{"compound": "Al3CuP2Se2", "space_group": "P-4m2, #115", "method": "r2SCAN shifted to the HSE06 gap", "calculated absorption onset relative to the band gap [eV]": 0.72, "photon energy at which the direct absorption coefficient reaches 10 μm⁻¹ [eV]": 3.56, "coefficient of direct absorption for 589 nm light [per μm]": 0.027, "ideal solar conversion efficiency of a 0.5 micron thick PV cell without phonon-assisted absorption [%]": 7.5}
{"compound": "GaInTe3", "space_group": "Cc, #9", "method": "r2SCAN+rVV10 shifted to the HSE06 gap", "calculated absorption onset relative to the band gap [eV]": 0.26, "photon energy at which the direct absorption coefficient reaches 10 μm⁻¹ [eV]": 2.09, "coefficient of direct absorption for 589 nm light [per μm]": 10, "ideal solar conversion efficiency of a 0.5 micron thick PV cell without phonon-assisted absorption [%]": 26.2}